Calculated properties

1. CrCo₂Ir [Cmcm, orthorhombic]: r²SCAN density of states at the Fermi energy including spin-orbit interaction 0.57 per eV per atom, cohesion energy calculated with SO coupling 4.83 eV/atom
2. Ta3N5 [Cmcm], La on Ta's site, site 8f at 0 0.13 0.56, in equilibrium with the phases into which the crystal would decompose: r²SCAN with HSE06 band edges energy of formation for net charge +4 with the electron chemical potential at the VBM 1.19 eV, energy of formation for net charge +3 with the electron chemical potential at the VBM 2.35 eV, energy of formation for net charge +2 with the electron chemical potential at the VBM 3.51 eV, energy of formation for net charge 0 with the electron chemical potential at the VBM 3.93 eV, energy of formation for net charge -1 with the electron chemical potential at the VBM 5.79 eV, energy of formation for net charge -2 with the electron chemical potential at the VBM 6.59 eV
3. GdHfW₃(N₂)(N₃)₂₃ [P1, triclinic]: r²SCAN+rVV10 net magnetic moment μ 0.00 μB/atom
4. Rb₃EuSi₂O₇ [P6₃/mmc, hexagonal]: r²SCAN number of electrons in occupied 3p states per Si atom 0.9, VBM-referenced center of mass of the occupied Si 3p partial DOS -3.90 eV, number of electrons in occupied 2p states per O atom 5.1, VBM-referenced center of mass of the occupied O 2p partial DOS -2.19 eV
5. Sn₃Ge₃N₈ [Imm2, orthorhombic]: r²SCAN atomic volume 11.6 A^3/atom
6. NaGd2CuS4 [Cmcm], (010) surface: r²SCAN E_surf 0.57 J/m^2
7. lithium borocarbide (LiBC) [P6₃/mmc, hexagonal], absolute temperature 600 K: r²SCAN median v_g (heat carriers, lowest-κ direction) 5.2 km s⁻¹, τ_median of heat carriers along the axis of smallest κ 3.5 ps
8. Ca₃TbAlTi₃O₁₂(110) slab [Ia3̄, cubic]: r²SCAN E_surf 1.33 J/m^2
9. Ce₂AcUO₈ [Pmmm, orthorhombic]: r²SCAN+U number of electrons in occupied 5f states per Ac atom 0.5, VBM-referenced center of mass of the occupied Ac 5f partial DOS -2.61 eV, number of electrons in occupied 6d states per U atom 1.5, VBM-referenced center of mass of the occupied U 6d partial DOS -4.30 eV, number of electrons in occupied 5f states per U atom 2.5, VBM-referenced center of mass of the occupied U 5f partial DOS -1.89 eV
10. Cu₂B₂Te₃S [C2, monoclinic]: GGA-PBEsol ρ 6.150 g cm⁻³, ⟨d_NN⟩ 2.146 angstrom, length of lattice vector a 11.37 angstrom, length of lattice vector b 5.549 angstrom, c-axis length 5.379 angstrom, interaxial angle β in the conventional cell 116.2 degrees
11. Rb2HgS2 [Pbcm]: r²SCAN+rVV10 theoretical direct gap E_g^dir 2.46 eV, theoretical E_g (with SOC) 2.47 eV
12. BaMo₂TeO₉ [P2₁, monoclinic], electrons: r²SCAN with spin–orbit coupling (remark: The electrons are so heavy that they may hop rather than move in bands, which the calculation assumes) thermoelectric power at 600 K and a carrier density of 1e+18 cm⁻³ -812 uV/K, thermoelectric power at 600 K and a carrier density of 1e+19 cm⁻³ -613 uV/K, thermoelectric power at 600 K and a carrier density of 1e+20 cm⁻³ -414 uV/K, thermoelectric power at 600 K and a carrier density of 1e+21 cm⁻³ -212 uV/K
13. LiInI4 [P21/c]: r²SCAN+rVV10 modulus of elasticity in shear 7.1 GPa, E 17.8 GPa, Poisson ratio (ν) 0.25, ρ 4.61 g cm⁻³, inverse volume compressibility 11.5 GPa, universal anisotropic index 0.40
14. K₂Pu₂O₇ [C2/c, monoclinic]: r²SCAN shifted to the HSE06 gap n_b(589 nm) 2.66, refractive index n for 589 nm light polarised at 56° to the c axis 2.75, refractive index at 589 nm for light polarized at 21° to a 3.29
15. fluor-topaz (Al₂SiO₄F₂), absolute temperature 300 K: r²SCAN lattice contribution to the thermal conductivity 25 W/(m·K), k_L (no isotope scattering) 25 W/(m·K), lattice thermal conductivity κ_L for 100 nm grains 13 W/(m·K), lattice thermal diffusivity α_L 9.0 mm²/s, C_V 2.77 MJ/(m³ K), heat-capacity-weighted relative anharmonic linewidth (% of phonon frequency) 0.63; vs experiment: thermal conductivity 23.4 W/(m K) (topaz, 273 K, mineral)
16. CuCdGaSe₃ [Cm, monoclinic]: DFT-LDA atomic volume 23.1 A^3/atom